Simulation summary

SrCaMg₂In₂ (space group #164) / r²SCAN / unscreened plasma energy of free electrons 3.50 eV / lowest plasmon 10.70 eV / plasmonic quality −ε1/ε2 at 633 nm 0.31 / sunlight absorbed by an opaque piece 42 % / daylight through a 10 nm film 32 % / width of hyperbolic range 0.00 eV